Computed values

We ran r²SCAN on PbCdSnS3 in P3m1 and found that its unit-cell volume (6 atoms) is 142.7 Å³. We ran HSE06 on LaOF in F-43m and found that its unit-cell volume is 188.5 Å³ and its number of atoms in the cell is 12. We ran PET-OMAD-S+D3(BJ) (machine-learned potential) on tetragonal ZrSiTe in P4/nmm and found that its unit-cell volume (Z = 2) is 117.2 Å³ and its volume per atom is 19.53 Å³. When tetragonal BaCoCO2 in P4/mmm is calculated with GGA-PBE, the unit-cell volume is 65.06 Å³, the number of atoms in the cell is 5 and the volume per atom is 13.01 Å³. We ran PET-MAD-S 1.6 (machine-learned potential) on orthorhombic GaSb in Cmcm and found that its unit-cell volume (24 atoms) is 560.3 Å³. We ran r²SCAN on tetragonal Ag2ZnTiTe4 in I-42m and found that its unit-cell volume (Z = 2) is 493.1 Å³. We ran r²SCAN+rVV10 on (C4H4N2)(C2Br4) in P-1 and found that its unit-cell volume is 258.2 Å³ and its number of atoms in the cell is 16. We ran MS-PBEl on cubic Ta6CuSn in Pm-3 and found that its unit-cell volume is 139.3 Å³ and its number of atoms in the cell is 8. We ran MACE-MPA-0 (machine-learned potential) on tetragonal BaCu2Se2 in I4/mmm and found that its unit-cell volume is 223.7 Å³, its number of atoms in the cell is 10 and its volume per atom is 22.37 Å³. We ran r²SCAN+rVV10 on In4AsP3 in Amm2 and found that its unit-cell volume is 417.9 Å³ and its number of formula units Z is 2. When rhombohedral Sr2TlInCl6 in R3 is calculated with GGA-PBEsol, the unit-cell volume (hexagonal axes) is 980.4 Å³ and the number of atoms in the cell is 30. When orthorhombic PtPdSi2 in Pmn21 is calculated with PET-OMAD-S (machine-learned potential), the unit-cell volume (8 atoms) is 117.6 Å³. When orthorhombic AsTe2I in Pmma is calculated with WC, the unit-cell volume is 252.2 Å³ and the number of formula units Z is 2. We ran vdW-DF2 on hexagonal La2O2S in P-3m1 and found that its unit-cell volume (Z = 1) is 105.8 Å³. When monoclinic CoPt4Ni8 in C2/m is calculated with GGA-PBEsol, the unit-cell volume (26 atoms) is 310.8 Å³. We ran HSE06 on cubic ZrRuCoAl in F-43m (remark: doubtful: the cell isn't fully relaxed) and found that its unit-cell volume (Z = 4) is 230.2 Å³ and its volume per atom is 14.39 Å³.